Simulation summary

With RPA, on RPBE's structures, we obtain for Ni2Si3Zn(0001) (R3m, #160) (sites: 2) an adsorption energy of CO in the RPA of -0.79 eV. Calculations on MgCdSb4 (F222) (temperature: 600, bands: hse06, carriers: holes, doping: 19) with r2SCAN's bands fitted to HSE06's (with spin-orbit coupling) yield a band gap of the bands used, in HSE06 with spin-orbit coupling of 0.95 eV. With DFT-PBEsol, we obtain for CoGeMnZr (F-43m, #216) an energy of formation of -0.35 eV per atom. Calculations on the 193Ir Mössbauer spectrum of SrY2IrO6 (P21/c) with DFT (r2SCAN) yield an isomer shift against Ir metal (Ir) of -1.22 mm/s. With r2SCAN+rVV10, we obtain for I4/mmm In(101) on P-3m1 SiTe2(0001) a work of separation of 0.699 J/m², a shortest distance across of 3.10 Å and a contact potential of -1.02 eV. With r2SCAN+rVV10, we obtain for Sr3ZnAs3 (Cmce) a plasma frequency of 1.89 eV, a rms Fermi velocity of 2.43 ×10⁵ m/s, a resistivity times mean free path of 36.1 ×10⁻¹⁶ Ω m², a lowest plasma frequency of 1.69 eV, a highest plasma frequency of 2.20 eV and a resistivity times mean free path along best axis of 25.5 ×10⁻¹⁶ Ω m². Calculations on α-Cr2O3 with r2SCAN+U yield an energy above hull of 0.0 meV/atom and a density of 5.20 g/cm³. Measurements on it find a density of 5.21 g/cm³ (corundum). Calculations on CuS2O7 (P-1) (at 300 K) with DFT (r2SCAN) yield a cubic forces at classical thermal displacements percent of harmonic of 13.